Simulation summary

At the r²SCAN+rVV10 level, cubic Au (111) on top of orthorhombic K₂S₃ (010) shows a d_min (film–substrate) of 2.66 angstrom and an interface dipole potential of 2.91 eV.
According to r²SCAN+rVV10, cubic CoSi₂ (110) on top of cubic MnSe (100) has a d_min (film–substrate) of 2.50 angstrom and an interface dipole potential of 0.85 eV.
At the r²SCAN+rVV10 level, P41212 SiO2(100) on Fm-3m GeTe(110) shows a d_min (film–substrate) of 1.83 angstrom.
At the r²SCAN+rVV10 level, hexagonal SrAg₅ (101̄0) on top of orthorhombic GeS (100) shows a d_min (film–substrate) of 2.70 angstrom and an interface dipole potential of -0.95 eV.
At the r²SCAN+rVV10 level, cubic HfN (100) on top of tetragonal BaTiO₃ (100) shows a d_min (film–substrate) of 2.04 angstrom and an interface dipole potential of -2.00 eV.
At the r²SCAN+rVV10 level, cubic Pb (111) on top of cubic MnO (100) shows a d_min (film–substrate) of 2.96 angstrom and an interface dipole potential of 0.448 eV.
According to r²SCAN+rVV10, cubic MgAg (110) on top of hexagonal MoSe₂ (0001) has a d_min (film–substrate) of 2.75 angstrom and an interface dipole potential of -0.38 eV.
According to r²SCAN+rVV10, tetragonal NbRu (101) on top of tetragonal MgAs₄ (103) has a d_min (film–substrate) of 2.43 angstrom and an interface dipole potential of -0.03 eV.
At the r²SCAN+rVV10 level, tetragonal CrO₂ (110) on top of tetragonal CuGaSe₂ (101) shows a d_min (film–substrate) of 1.91 angstrom and an interface dipole potential of 1.13 eV.
At the r²SCAN+rVV10 level, hexagonal Ta₃AlC₂ (0001) on top of rhombohedral MoS₂ (0001) shows a d_min (film–substrate) of 2.49 angstrom and an interface dipole potential of 0.18 eV.
At the r²SCAN+rVV10 level, tetragonal Nb₅Si₃ (110) on top of tetragonal NiSi₃P₄ (102) shows a d_min (film–substrate) of 2.28 angstrom and an interface dipole potential of -0.966 eV.
At the r²SCAN+rVV10 level, monoclinic Ta₂Te₃ (201̄) on top of 4H SiC (112̄0) shows a d_min (film–substrate) of 2.79 angstrom and an interface dipole potential of -0.40 eV.
At the r²SCAN+rVV10 level, hexagonal Zr₂InN (0001) on top of orthorhombic Ag₂GeS₃ (010) shows a d_min (film–substrate) of 2.53 angstrom and an interface dipole potential of -0.11 eV.
At the r²SCAN+rVV10 level, Pm-3m ZrRh3(110) on Cm ScAl3N4(010) [wurtzite (11-20)] shows a d_min (film–substrate) of 2.08 angstrom and an interface dipole potential of 0.946 eV.
According to r²SCAN+rVV10, rhombohedral BaSnF₆ (011̄2) on top of cubic Ag₂O (100) has a d_min (film–substrate) of 2.49 angstrom and an interface dipole potential of 0.48 eV.
According to r²SCAN+rVV10, tetragonal TaAs (103) on top of cubic Gd₂O₃ (110) has a d_min (film–substrate) of 1.93 angstrom and an interface dipole potential of 2.50 eV.